DFT results

Calculations on SrMg2FeH8 (P-3m1) with r²SCAN yield a unit-cell volume of 113.0 Å³ and a number of atoms in the cell of 12.
With HSE06+D3, we obtain for C6H5ClN2 (P-1) a unit-cell volume of 327.2 Å³ and a number of formula units Z of 2.
With r²SCAN, we obtain for Th2Mn3Fe (C2) a unit-cell volume (12 atoms) of 235.3 Å³.
With r²SCAN, we obtain for NdP3O9·3H2O (P-6) a unit-cell volume (Z = 1) of 233.9 Å³.
With r²SCAN, we obtain for Ni3Pt (P6_3/mmc) a unit-cell volume of 95.60 Å³, a number of formula units Z of 2 and a volume per atom of 11.95 Å³.
Calculations on SrGa2As2O7 (R32) with HSE yield a unit-cell volume (hexagonal axes, 36 atoms) of 587.5 Å³ and a volume per atom of 16.32 Å³.
With PET-OMAD-S (machine-learned potential), we obtain for Sr3Hg2 (P4/mbm) a unit-cell volume (10 atoms) of 347.5 Å³.
Calculations on NaLi3Si4F20 (I4_1/a) with r²SCAN yield a unit-cell volume of 1250 Å³ and a number of atoms in the cell of 112.
Calculations on Nb3N (R-3c) with GGA-PBEsol yield a unit-cell volume (hexagonal axes) of 349.4 Å³ and a number of formula units Z of 6.
Calculations on Li3Ag3Sn2 (Pmm2) with PET-OMAD-S (machine-learned potential) yield a unit-cell volume (8 atoms) of 138.4 Å³.
With GGA-PBEsol, we obtain for BaCa3Ir2Ag2N2 (Fmmm) a unit-cell volume of 808.8 Å³ and a number of atoms in the cell of 40.
With r2SCAN+rVV10, we obtain for Mn2TaAs2F3 (Amm2) a unit-cell volume (16 atoms) of 284.8 Å³.